First-principles data

MgNb2O6 [Amm2] was studied in HISS, where its lowest zone-center optical phonon frequency (negative if imaginary) equals 72.50 1/cm.

Sc2ZnIn [P4/mmm] (+4.5% shear strain between [100] and [001]) was studied in DFT (r2SCAN), where its lowest zone-center optical phonon frequency (negative if imaginary) equals 106.8 1/cm.

Within PET-OMAD-S (machine-learned potential), tetragonal Li2CsSeCl [I4mm] is found to have a lowest zone-center optical phonon frequency (negative if imaginary) of 57.93 1/cm.

orthorhombic CdY2La [Pmm2] was studied in DFT (r2SCAN), where its lowest zone-center optical phonon frequency (negative if imaginary) equals 62.65 1/cm.